| Crystal | Symmetry | Method | Electron effective mass m* [mₑ] |
|---|---|---|---|
| ZrCl3 | C2/m | r2SCAN+rVV10 | 3.10 |
| RaPH | R3m | r2SCAN+rVV10 | 0.48 |